Simulation summary

compound & symmetry & theory & real part of the dielectric constant at a wavelength of 633 nm & imaginary dielectric function ε$_2$(633 nm) \\
\hline
tetragonal AlIn$_4$Ca$_5$ & P4/mmm & DFT (r2SCAN) & -10 & 13 \\
ZrZn2Sn & P4/mmm & DFT (r2SCAN) & 8.6 & 22 \\